First-principles data

CsLiMnS2 [I-4m2] | HSE06 hybrid DFT | unit cell volume 245.1 Å³ | number of atoms in the cell 10 | volume per atom 24.51 Å³
Zr-Pd-Ga compound ZrPd6Ga [Amm2] | PET-OMat-S (machine-learned potential) | unit cell volume 756.2 Å³ | number of atoms in the cell 48 | volume per atom 15.75 Å³